Computed values

[SCAN] ZrCrN (space group P4/nmm): mean atomic volume = 12.1 Å3/atom
[r2SCAN meta-GGA] cubic Mg6HfS8 (space group Fm-3m): average Bader charge of Mg = 1.71 e, average Bader charge of Hf = 2.29 e, average Bader charge of S = -1.57 e
[r²SCAN+rVV10] cubic LaMg(110)/tetragonal Bi2O2Te(103) interface (remark: this method failed a lab check: work of separation): interface separation energy = 2.27 J/m^2
[r²SCAN+rVV10] monoclinic Tl3AcBi2Te6 (space group C2/m): centre of gravity of the occupied Te 5p states with respect to the top of the valence band = -1.98 eV
[r2SCAN meta-GGA] tetragonal FeAlSi (space group P4mm): B_0 = 114 GPa
[r2SCAN meta-GGA] cubic LiCu3 (space group Pm-3m), +2.4% shear strain between [110] and [001] (remark: without LO-TO splitting): highest-frequency Γ mode without LO–TO splitting = 440 cm⁻¹
[HSE06+SOC] rhombohedral CoAuS2 (space group R-3m), conduction-band electrons: S at carrier concentration 1e+18 cm⁻³ and T = 600 K = -692 μV K⁻¹, S at carrier concentration 1e+19 cm⁻³ and T = 600 K = -494 μV K⁻¹, S at carrier concentration 1e+20 cm⁻³ and T = 600 K = -301 μV K⁻¹, S at carrier concentration 1e+21 cm⁻³ and T = 600 K = -140 μV K⁻¹
[r²SCAN+rVV10] RbCuZrSe3 (space group P21/m): electron effective mass m_n* (density of states) = 1.3 m_e, effective conduction band density of states (300 K) = 3.8e+19 per cm³, ΔE to next CB = 0.16 eV, hole effective mass = 0.86 m_e, hole density-of-states effective mass = 1.8 m_e, effective valence band density of states (300 K) = 6.1e+19 per cm³
[r2SCAN meta-GGA] hexagonal Na6WP4 (space group P6_3mc), at 300 K: phonon frequency below which 50% of the heat is carried for a grain size of 100 nm = 49 cm⁻¹, phonon frequency below which 90% of the heat is carried for a grain size of 100 nm = 135 cm⁻¹
[r²SCAN+rVV10] monoclinic La6SbP2Se3 (space group C2/m): E_F-referenced center of mass of the occupied Sb 5p partial DOS = -2.31 eV, number of electrons in occupied 3p states per P atom = 3.8, E_F-referenced center of mass of the occupied P 3p partial DOS = -2.65 eV, number of electrons in occupied 4p states per Se atom = 4.5, E_F-referenced center of mass of the occupied Se 4p partial DOS = -4.14 eV
[r2SCAN meta-GGA] orthorhombic Hf5Pd9P7 (space group Amm2): average Bader charge of Hf = 1.81 e, average Bader charge of Pd = -0.29 e, average Bader charge of P = -0.92 e
[r2SCAN meta-GGA] YSiF7 (space group P21): phonon frequency ω of the mode with the highest Raman intensity = 470 cm⁻¹, percentage contribution of the strongest mode to the total integrated Raman intensity = 14, Raman efficiency (strongest line) = 5.9 ×10⁻⁹ per cm per sr, total Raman scattering efficiency = 44 ×10⁻⁹ per cm per sr, directionally averaged high-frequency permittivity = 2.10
[GAM] Hg2GeTe4 (space group I-4), -3% biaxial strain in the (100) plane: energy relative to the unstrained structure = 6.844 meV per atom, average in-plane stress (tensile positive) = -0.967 GPa
[r2SCAN meta-GGA] rhombohedral Sc2NbWC3H (space group R-3m): B_0 = 206 GPa
[r²SCAN+rVV10 with HSE06 band edges] triclinic K2GeSe3 (space group P-1), substitutional Br impurity at the Se site (Br(Se)), site 2i at 0.37 0.81 0.92: ZPL energy for hole capture by the 0 charge state = 1.45 eV, reorganization energy for hole capture by the q = 0 defect = 0.87 eV, mean phonon energy ħω for hole capture at q = 0 = 17 meV, lower-bound Huang-Rhys factor for capture of a hole by the defect with charge 0 = 52.2, ΔE_b (classical, nonradiative hole capture, q = 0) = 0.09 eV, emission peak energy for radiative hole capture in charge state 0 = 0.57 eV
[r2SCAN meta-GGA] rhombohedral Ba2PrSbO6 (space group R-3) (remark: without LO-TO splitting): highest-frequency Γ mode without LO–TO splitting = 736 cm⁻¹
[HSE06 hybrid DFT] ZnNiF6 (space group R-3): computed E_gap = 3.69 eV
[r2SCAN meta-GGA] monoclinic BaPdO3 (space group C2/m): electron band mass = 3.20 m_e
[r²SCAN+rVV10, from the Fermi surface] HgCdZn (space group Ama2): mean free-carrier plasma frequency ω_pl = 7.22 eV
[DFT (PBEsol)] hexagonal YHf3N4 (space group P6_3/mmc): mean atomic volume = 12.0 Å3/atom
[HSE06+SOC] orthorhombic NaPd3Si2 (space group Imm2): undoped electrical conductivity over relaxation time along the c axis at 300 K = 210 ×10¹⁸ per Ω m s, undoped electrical conductivity over relaxation time along the c axis at 600 K = 210 ×10¹⁸ per Ω m s, undoped electrical conductivity over relaxation time along the c axis at 900 K = 210 ×10¹⁸ per Ω m s
[r²SCAN+rVV10] tetragonal FeInO (space group P4/mmm): E_form = -0.67 eV atom⁻¹
[r2SCAN meta-GGA] tetragonal YZr2Ga2 (space group P4/mbm): width of the hyperbolic frequency range = 0.00 eV, mean imaginary dielectric constant ε₂ due to interband transitions at wavelengths of 800 to 2500 nm = 35
[r²SCAN+rVV10] triclinic TeSe2 (space group P1): elastic constant C11 = 35.8 GPa, elastic constant C12 = 13.1 GPa, elastic constant C13 = 7.2 GPa, elastic constant C22 = 54.0 GPa, elastic constant C23 = 13.1 GPa, elastic constant C33 = 25.4 GPa
[r²SCAN+rVV10] glassy hafnium silicon aluminum oxide (Si/(Hf+Si+Al) = 0.3, Al/(Hf+Si+Al) = 0.11) (remark: a learned potential made the glass): harmonic c_V at 100 K = 0.139 J/g·K, harmonic c_V at 150 K = 0.208 J/g·K, harmonic c_V at 200 K = 0.265 J/g·K, harmonic c_V at 250 K = 0.310 J/g·K, harmonic c_V at 300 K = 0.345 J/g·K, harmonic c_V at 400 K = 0.393 J/g·K
[r2SCAN meta-GGA] CsBeAsO4 (space group Pna21): electron band mass = 0.50 m_e
[r²SCAN+rVV10] ZrSnSiO6 (space group C2/m): E_form = -2.90 eV atom⁻¹
[r2SCAN meta-GGA] hexagonal Ba2HfTaO6(11-20) (space group P6_3/mmc): surface energy per unit area = 1.25 J/m^2
[r2SCAN meta-GGA] orthorhombic Pd6Ag5S (space group Immm): mean imaginary dielectric constant ε₂ due to interband transitions at wavelengths of 800 to 2500 nm = 43
[r2SCAN meta-GGA] monoclinic Fe2GeO5(101) (space group P2/m): surface energy per unit area = 1.16 J/m^2
[r2SCAN meta-GGA] monoclinic Hf4C3(001) (space group C2/c): surface energy per unit area = 2.04 J/m^2
[r²SCAN+rVV10] glassy aluminum lead silicon oxide (Pb/(Al+Pb+Si) = 0.25, Si/(Al+Pb+Si) = 0.1) (remark: a learned potential made the glass): harmonic c_V at 100 K = 0.177 J/g·K, harmonic c_V at 150 K = 0.262 J/g·K, harmonic c_V at 200 K = 0.333 J/g·K, harmonic c_V at 250 K = 0.391 J/g·K, harmonic c_V at 300 K = 0.437 J/g·K, harmonic c_V at 400 K = 0.501 J/g·K